At the r2SCAN+rVV10 with HSE06 band edges level, interstitial H in Sr2Si2Se5 (P21/c) (in the growth that favours it most) (remark: further charges may be stable) shows a formation energy with Fermi level in mid gap of 1.71 eV. According to HSE06 hybrid DFT, a (001)-oriented BaCrF4 surface (I4/mcm, #140) (terminated by half a plane of Cr over 2 F, from the bulk band edges) has a surface electron affinity of 2.16 eV.